Q: What does r²SCAN+U give for monoclinic ZnInVO4 (space group C2/m)?
A: The theoretical density is 5.99 g cm⁻³.

Q: What does r²SCAN give for rhombohedral HfTa2Si2N6 (space group R-3m)?
A: The theoretical density is 9.46 g cm⁻³, the decomposition energy (negative if stable) is 90 meV atom⁻¹ and the cohesive energy (E_coh) is 6.83 eV/atom.